{"formula": "monoclinic MgFeF5", "sg": "P2_1/c", "xc": "r²SCAN+U", "energy above the convex hull [meV atom⁻¹]": 59, "density ρ [g/cm3]": 3.42}
{"formula": "α-Al2O3", "sg": "R-3c", "case": "S-for-O substitution", "xc": "r²SCAN with HSE06 band edges", "remark": "further charges may be stable", "number of unpaired electrons per defect of charge +4": 0.00, "number of unpaired electrons per defect of charge +2": 0.00, "number of unpaired electrons per defect of charge +1": 1, "number of unpaired electrons per defect of charge 0": 0.00}
{"formula": "tetragonal BaTiO3", "sg": "P4mm", "xc": "HSE06", "lattice parameter a [Å]": 3.950, "unit-cell parameter c [Å]": 4.137, "experiment": "a = 3.994, c = 4.038 Å (tetragonal perovskite, 298 K)"}
{"formula": "zircon (ZrSiO4)", "case": "600 K", "xc": "r2SCAN", "lattice component of thermal conductivity (κl) [W m-1 K-1]": 10, "isotopically pure κph [W m-1 K-1]": 10, "κL at 100 nm grain size [W m-1 K-1]": 7.7, "lattice heat diffusivity [mm²/s]": 3.1, "volumetric heat capacity at constant volume [MJ/(m³ K)]": 3.32, "mode-heat-capacity-weighted average anharmonic linewidth as a percentage of frequency": 1.9}
{"formula": "orthorhombic LaAuO2", "sg": "Immm", "xc": "r2SCAN", "shortest Au–O bond length [Å]": 2.01, "shortest La–O bond length [Å]": 2.37}
{"formula": "triclinic K3TiO3(NH2)", "sg": "P-1", "xc": "r2SCAN", "hole effective mass at 6 degrees from the direction perpendicular to the bc plane [m_0]": 31, "hole effective mass mh* at 15° to the [01−1] axis [m_0]": 38}
{"formula": "triclinic Cu2CoF8", "sg": "P-1", "xc": "r²SCAN+U+rVV10 shifted to the HSE06 gap", "calculated absorption onset energy minus bandgap [eV]": 0.00, "energy at which direct absorption first reaches 10 per micrometre [eV]": 0.79, "linear absorption coefficient (direct transitions, 589 nm) [per μm]": 0.43, "maximum theoretical PV efficiency for a 0.5-micrometer-thick absorber (direct absorption only) [%]": 17.9}
{"formula": "tetragonal IrPd4Pt4", "sg": "I4/mmm", "xc": "r2SCAN", "net spin moment [μ_B/atom]": 0.44}